First-principles data

1. orthorhombic scandium gallium oxide ScGaO3 (Pnma): r²SCAN+SOC magnitude of the valence-band spin splitting 0.00 meV, linear-in-k valence-band spin-splitting parameter 0.00 eV Å, conduction band spin-splitting energy 0.00 meV, conduction band spin splitting parameter αc 0.00 eV Å